{"formula": "SbSCl", "sg": "Pnma", "xc": "r²SCAN+rVV10", "magnetic moment [μ_B/atom]": 0.00}
{"formula": "Nb2Cd", "sg": "Fmmm", "xc": "GGA-PBE", "magnetic moment [μ_B/atom]": 0.00}
{"formula": "LaYF6", "sg": "Pmn2_1", "xc": "r²SCAN", "magnetic moment [μ_B/atom]": 0.00}
{"formula": "Rb2Cr2O3F2", "sg": "Cm", "xc": "r²SCAN", "magnetic moment [μ_B/atom]": 0.00}